When KSi2P3 (space group C2/c) is calculated with DFT (r2SCAN), the B/G is 1.75, the vl is 5.94 km s⁻¹, the shear wave velocity is 3.38 km s⁻¹, the average speed of sound is 3.76 km s⁻¹, the Debye temperature TD is 396 K and the κL,min is 0.88 W m-1 K-1. We ran DFT (r2SCAN) on Au2GaAl3 (space group P-4m2) (remark: metallic, and in good metals electrons carry most of the heat) and found that its B/G is 3.07, its vl is 4.45 km s⁻¹, its shear wave velocity is 2.12 km s⁻¹, its average speed of sound is 2.39 km s⁻¹, its Debye temperature TD is 270 K and its κL,min is 0.70 W m-1 K-1.